Zr2MnP2 (P63/mmc, no. 194) | GGA-PBE | unit cell volume 161.8 Å³ | number of formula units Z 2
MgCuGa (P-62m, no. 189) | HSEsol+SOC | unit cell volume (9 atoms) 143.1 Å³ | volume per atom 15.90 Å³
RbLiCrO4 (P31c, no. 159) | GGA-PBEsol | unit cell volume 228.0 Å³ | number of formula units Z 2
CV2 (P-3m1) | GGA-PBE | unit cell volume (Z = 1) 32.79 Å³